DFT results

RhSnS (P21/c), O replacing S, in the growth environment that most promotes this defect by r2SCAN with HSE06 band edges => defect formation energy of the 0 charge state for EF at the valence band edge 2.06 eV, defect formation energy of the -2 charge state for EF at the valence band edge 3.28 eV
Fe6RhIr (P4/mmm) by DFT-r2SCAN => reflectance dip wavelength 410 nm, dip reflectance 49 %
Zr4NS, (110) surface slab, approximately 8 Å in thickness, {100}-oriented with respect to the parent tetragonal axes by DFT-PBEsol => a-axis lattice constant 6.935 Å, b lattice parameter 11.18 Å, nearest-neighbor distance averaged over all atoms 2.246 Å, thickness d from the bottommost to the topmost atom 7.038 Å
SnS2 (R-3m) by DFT-r2SCAN => bandgap (r2SCAN, SOC not included) 1.80 eV [experiment: SnS2 (P-3m1): band gap 2.17 eV]
Ga2Te5 (Cc), hole-type charge carriers by r2SCAN+SOC (remark: The undoped crystal's own electrons and holes change the coefficient by 10 μV/K or more up to 10¹⁹ per cm³ at 900 K, and the second set's often at heavier doping and lower temperature too. Those values hang on the gap, and on giving electrons and holes the same relaxation time. r2SCAN usually makes a gap too narrow. HSE06 gives these bands a gap of 1.11 eV) => maximum power factor per unit relaxation time (PF/τ) at 300 K 22 ×10¹⁰ W/(m K² s), maximum power factor per unit relaxation time (PF/τ) at 600 K 35 ×10¹⁰ W/(m K² s), maximum power factor per unit relaxation time (PF/τ) at 900 K 43 ×10¹⁰ W/(m K² s)
C12H8Cl2N2Pb (C2/c) by r2SCAN+rVV10 shifted to the HSE06 gap => threshold energy for direct absorption of 1 per micrometer 3.71 eV, calculated onset energy in excess of the band gap Eg 0.50 eV, threshold energy for direct absorption of 10 per micrometer 3.92 eV, direct absorption coefficient at 589 nm 0.00 per μm, η_max of an ideal 0.5 μm thick solar cell (direct transitions only) 1.0 %
MgCdTe2 (Pmc21) by r2SCAN+rVV10 => frequency of the highest phonon mode 280 1/cm, ωLO,max at Γ 280 1/cm, average phonon frequency ⟨ω⟩ 130 1/cm, Debye temperature ΘD based on the mean phonon frequency ⟨ω⟩ 250 K, maximum phonon gap width Δω_max 79 1/cm, vibrational zero-point energy 24.2 meV/atom
NaSrVO4 (Cmcm) by DFT-HSE06 => calculated bandgap 5.29 eV
wurtz-stannite Ag2CdSiS4, n-type conduction by HSE06+SOC => thermoelectric power at 300 K and a carrier density of 1e+18 cm⁻³ -305 μV K⁻¹, thermoelectric power at 300 K and a carrier density of 1e+19 cm⁻³ -130 μV K⁻¹, thermoelectric power at 300 K and a carrier density of 1e+20 cm⁻³ -35 μV K⁻¹
Y3MnO7 (Amm2) by DFT-r2SCAN => ρ 5.33 g/cm³, E_hull (compound itself excluded from the hull) 66 meV/atom, E_coh 6.39 eV per atom
Ba3MgRu2O9 (P63/mmc), evaluated at temperature T = 600 K by DFT-r2SCAN => size of cubic forces relative to harmonic forces in per cent for classical thermal motion 23, four-phonon share of heat-carrying phonon scattering in per cent 14, percent of lattice heat conduction due to interband phonon tunneling 22
In0.75Ga0.25As/InAs0.125P0.875 (substrate: GaSb(001)) by HSE06+SOC => conduction-band edge of InAs0.125P0.875 above that of In0.75Ga0.25As 0.413 eV, valence-band edge of In0.75Ga0.25As above that of InAs0.125P0.875 0.252 eV, calculated band gap of In0.75Ga0.25As 0.194 eV, calculated band gap of InAs0.125P0.875 0.858 eV